Calculated properties

formula	symmetry	system	theory	remark	result
CdRbGeAs₂	P-1, #2	(110) face, thickness t = 12.5 Å	DFT-LDA	-	surface ionization energy 3.9 eV
amorphous LaAlO3	-	interstitial B	hybrid DFT (HSE06)	this method missed its lab check; a learned potential made the glass	standard deviation over sites of the vertical level above valence band (charge +2 to +3) 0.19 eV; standard deviation over sites of the vertical level above valence band (charge +1 to +2) 0.79 eV
Al₃Ni₂Sr	Cmcm, #63	-	DFT (r2SCAN)	-	reflectance (450 nm) 45 %; reflectance (550 nm) 46 %; reflectance (633 nm) 47 %; reflectance (650 nm) 46 %
Sr2Pb2CuFeO6	Pnc2	-	r2SCAN+U	-	energy of formation -1.9 eV/atom
ZnPo (zinc polonide)	F-43m, #216	-	HSE06+D3	-	net moment 0.0 μB/atom
SnCoF₆	R-3, #148	(0001) face, terminated by a half layer of Co, with 3 F beneath	r2SCAN+U	-	surface energy 0.7 J/m2
Co₆Sc₁₂Te	Im-3, #204	-	DFT (r2SCAN)	-	electrons per atom (filled shells, Te 5p) 4.7; band centre from the Fermi level (filled shells, Te 5p) -4.79 eV
CuSr₂TeS₅	Cmc2₁, #36	-	DFT (r2SCAN)	-	calculated least direct gap 0.09 eV; calculated band gap with spin-orbit coupling 0.09 eV
ordered Hf₀.₇₅Ti₀.₂₅O₂	P-1, #2	chlorine-on-oxygen substitution (Cl(O)), Wyckoff site 2i, x = 0.43, y = 0.66, z = 0.92	hybrid DFT (HSE06)	further charges may be stable	transition level above valence band (+1/0) 3.52 eV; transition level below conduction band (+1/0) 1.15 eV
AlZnAsS	R3m, #160	-	DFT (r2SCAN)	-	calculated band gap 1.8 eV
CoYBN	P4/nmm, #129	-	DFT (r2SCAN)	-	states at the Fermi level per eV per atom of its element (Y 4d) 0.15; states at the Fermi level per eV per atom of its element (Co 3d) 0.66; states at the Fermi level per eV per atom of its element (B 2p) 0.051; states at the Fermi level per eV per atom of its element (N 2p) 0.027
AgIn3Sb3	I4mm	-	PET-MAD-S 1.6 (machine-learned potential)	doubtful: it relaxed to a cell whose proportions differ from the given one's by over 8%	volume 26 Å³/atom